Simulation summary

## C₅H₃NI₂ (Fmm2, No. 42)
r²SCAN+rVV10 results
energy above hull: 356 meV/atom
cohesive energy: 4.70 eV/atom
density: 3.16 g/cm³
formation energy with spin-orbit coupling: 0.149 eV/atom

## intermetallic Ti₄RuPd (P4/mmm, No. 123), -3% biaxial strain in the (001) plane, other dimensions held
PET-MAD-S 1.6 (machine-learned potential) results
lowest optical phonon at the zone centre (negative if imaginary): 107.5 cm⁻¹

## intermetallic SrPt₂CuGa (I4̄m2, No. 119)
r2SCAN meta-GGA results
states at Fermi level with spin-orbit coupling: 0.39 per eV per atom

## YInB₂O₆ (R3̄, No. 148)
r2SCAN meta-GGA results
mean on site force constant (Y): 212 N/m
mean on site force constant (In): 265 N/m
mean on site force constant (B): 617 N/m
mean on site force constant (O): 323 N/m

## LaYNi (P21/m)
r2SCAN meta-GGA results
elastic constant (C46): -8.3 GPa

## stage-2 LiC₁₂(0001) surface, terminated by 6 C, with Li beneath
r²SCAN+rVV10 results
work function: 3.3 eV

## Cr₂Ti₃C₂N₃ (I4mm, No. 107)
vdW-DF2 results
computed band gap: 0.0 eV

## Hf₂Ti₄NiSb (hafnium titanium nickel antimonide) (Pm, No. 6), -1.6% biaxial strain in the (100) plane
CHGNet 0.3.0 (machine-learned potential) results
volume: 18 Å³/atom